Calculations on Zn3InAlO6 (R3m) with r2SCAN meta-GGA yield an electron Frohlich coupling of 1.17, an electron polaron binding of 82 meV, an electron polaron mass of 0.34 m_e, a hole Frohlich coupling of 3.73, a hole polaron binding of 275 meV and a hole polaron mass of 13 m_e.

Calculations on BaCdPF (P4/nmm) with r2SCAN meta-GGA yield an electron Frohlich coupling of 1.20, an electron polaron binding of 41 meV, an electron polaron mass of 0.36 m_e and a mean longitudinal polar phonon of 33 meV.

With r²SCAN+rVV10 and r²SCAN, we obtain for La2SeS2 (Immm) an electron Frohlich coupling of 2.06, an electron polaron binding of 69 meV, an electron polaron mass of 1.1 m_e, a hole Frohlich coupling of 2.39, a hole polaron binding of 79 meV and a mean longitudinal polar phonon of 33 meV.

Calculations on NbO2 (I41/a) with r2SCAN meta-GGA yield an electron Frohlich coupling of 0.738, an electron polaron binding of 46 meV, an electron polaron mass of 0.88 m_e and a mean longitudinal polar phonon of 62 meV.

Calculations on Mg3TeSe2 (Cc) with r²SCAN+rVV10 and r²SCAN yield an electron Frohlich coupling of 0.635, an electron polaron binding of 26 meV, an electron polaron mass of 0.23 m_e and a mean longitudinal polar phonon of 40 meV.

Calculations on silver(I) sulfite (P2_1/c) with r2SCAN meta-GGA yield an electron Frohlich coupling of 4.32, an electron polaron binding of 133 meV, a hole Frohlich coupling of 4.07, a hole polaron binding of 125 meV, a hole polaron mass of 4.6 m_e and a mean longitudinal polar phonon of 29 meV.

Calculations on rock-salt SrTe (Fm-3m) with r²SCAN+rVV10 and r²SCAN yield an electron Frohlich coupling of 1.41, an electron polaron binding of 30 meV, an electron polaron mass of 0.47 m_e, a hole Frohlich coupling of 1.64, a hole polaron binding of 35 meV and a hole polaron mass of 0.85 m_e.

With r2SCAN meta-GGA, we obtain for trilithium tantalate (C2/m) an electron Frohlich coupling of 3.79, an electron polaron binding of 306 meV, a hole Frohlich coupling of 4.28, a hole polaron binding of 344 meV and a mean longitudinal polar phonon of 76 meV.

With r²SCAN+rVV10 and r²SCAN, we obtain for caesium tetraphenylborate (I-42m) an electron Frohlich coupling of 1.07, an electron polaron binding of 30 meV, an electron polaron mass of 2.7 m_e and a mean longitudinal polar phonon of 28 meV.

With r2SCAN meta-GGA, we obtain for MgGaON (Pca2_1) an electron Frohlich coupling of 0.774, an electron polaron binding of 69 meV, an electron polaron mass of 0.30 m_e, a hole Frohlich coupling of 2.52, a hole polaron binding of 228 meV and a mean longitudinal polar phonon of 88 meV.

With r2SCAN meta-GGA, we obtain for Al2GeO4 (Ama2) an electron Frohlich coupling of 2.72, an electron polaron binding of 194 meV, an electron polaron mass of 1.7 m_e, a hole Frohlich coupling of 4.92, a hole polaron binding of 364 meV and a mean longitudinal polar phonon of 69 meV.

Calculations on Sr(BF4)2 (P-3m1) with r²SCAN+rVV10 and r²SCAN yield an electron Frohlich coupling of 4.54, an electron polaron binding of 246 meV, an electron polaron mass of 2.3 m_e, a hole Frohlich coupling of 15.1 and a mean longitudinal polar phonon of 51 meV.

Calculations on Li2CdGeS4 (Pmn21) with r2SCAN meta-GGA yield an electron Frohlich coupling of 0.900, an electron polaron binding of 36 meV, an electron polaron mass of 0.34 m_e and a mean longitudinal polar phonon of 39 meV.

Calculations on KH3PO3F (P2_1/c) with r2SCAN meta-GGA yield an electron Frohlich coupling of 7.39, a hole Frohlich coupling of 15.9 and a mean longitudinal polar phonon of 57 meV.

Calculations on guanidinium tribromocadmate (C2/c) with r²SCAN+rVV10 and r²SCAN yield an electron Frohlich coupling of 3.67, an electron polaron binding of 102 meV, an electron polaron mass of 1.1 m_e and a mean longitudinal polar phonon of 26 meV.

With r2SCAN meta-GGA, we obtain for Ba2InO3Cl (P4/nmm) an electron Frohlich coupling of 2.50, an electron polaron binding of 101 meV, an electron polaron mass of 0.64 m_e, a hole Frohlich coupling of 4.45, a hole polaron binding of 185 meV and a mean longitudinal polar phonon of 39 meV.

Calculations on YBiO3 (R3c) with r2SCAN meta-GGA yield an electron Frohlich coupling of 2.34, an electron polaron binding of 142 meV, an electron polaron mass of 1.3 m_e, a hole Frohlich coupling of 4.74, a hole polaron binding of 299 meV and a hole polaron mass of 12 m_e.

Calculations on chalcopyrite zinc germanium dinitride with r2SCAN meta-GGA yield an electron Frohlich coupling of 0.442, an electron polaron binding of 38 meV, an electron polaron mass of 0.21 m_e, a hole Frohlich coupling of 0.954, a hole polaron binding of 82 meV and a mean longitudinal polar phonon of 85 meV.

Calculations on Lu2ZrO5 (Cmcm) with r2SCAN meta-GGA yield an electron Frohlich coupling of 1.75, an electron polaron binding of 136 meV, an electron polaron mass of 0.69 m_e, a hole Frohlich coupling of 3.37, a hole polaron binding of 269 meV and a hole polaron mass of 4.0 m_e.

With r2SCAN meta-GGA, we obtain for silver pyrotungstate (P-1) an electron Frohlich coupling of 3.08, an electron polaron binding of 147 meV, a hole Frohlich coupling of 3.95, a hole polaron binding of 197 meV and a mean longitudinal polar phonon of 47 meV.

Calculations on CaGe(BO3)2 (R-3) with r2SCAN meta-GGA yield an electron Frohlich coupling of 3.53, an electron polaron binding of 274 meV, an electron polaron mass of 3.1 m_e, a hole Frohlich coupling of 7.14 and a mean longitudinal polar phonon of 75 meV.

With r2SCAN meta-GGA, we obtain for La(HCO2)3 (R3m) an electron Frohlich coupling of 5.39, an electron polaron binding of 286 meV, an electron polaron mass of 11 m_e, a hole Frohlich coupling of 8.16 and a mean longitudinal polar phonon of 49 meV.

With r2SCAN meta-GGA, we obtain for KBi2CuS4 (Cmc21) an electron Frohlich coupling of 1.34, an electron polaron binding of 35 meV and an electron polaron mass of 0.49 m_e.

Calculations on LaCu2ScO2Se2 (P4mm) with r2SCAN meta-GGA yield an electron Frohlich coupling of 2.33, an electron polaron binding of 73 meV, an electron polaron mass of 1.8 m_e, a hole Frohlich coupling of 2.10, a hole polaron binding of 66 meV and a hole polaron mass of 1.2 m_e.